First-principles data

r2SCAN predicts that a (201)-oriented surface of intermetallic Zr<sub>2</sub>Co<sub>2</sub>In (P4/mbm) has a r²SCAN adsorption energy of H of -0.96 eV, a r²SCAN adsorption energy of N of -1.69 eV and a difference in adsorption energies (H minus N) at the r²SCAN level of 0.735 eV.

r2SCAN predicts that the (130) surface of YNiAg (Cmcm) has a r²SCAN adsorption energy of H of -0.807 eV, a r2SCAN E<sub>ad</sub>(CO) of -2.10 eV and an E<sub>ads</sub>(H) − E<sub>ads</sub>(CO) (r²SCAN) of 1.29 eV.

r2SCAN gives a (010)-oriented surface of intermetallic SrMg<sub>5</sub>In<sub>2</sub> (Immm) a r²SCAN adsorption energy of H of -0.55 eV, a r²SCAN adsorption energy of S of -2.42 eV and a difference in adsorption energies (H minus S) at the r²SCAN level of 1.87 eV.

r2SCAN predicts that a (001)-oriented surface of stannite-type Cu<sub>2</sub>CdGeTe<sub>4</sub> has a r²SCAN adsorption energy of H of 0.92 eV, a r²SCAN adsorption energy of S of 0.67 eV and a difference in adsorption energies (H minus S) at the r²SCAN level of 0.25 eV.